Calculated properties

Compound  Space group  Method  Average interband ε_2 from 800 to 2500 nm  ⟨σ_abs⟩/V over the 700–1350 nm band for a small sphere in H₂O [μm² per μm³]  ⟨σ_abs⟩/V over the 400–700 nm band for a small sphere in H₂O [μm² per μm³]
gallium sulfide Ga3S  R-3m, No. 166  r2SCAN+rVV10  31.3  3.8  9.9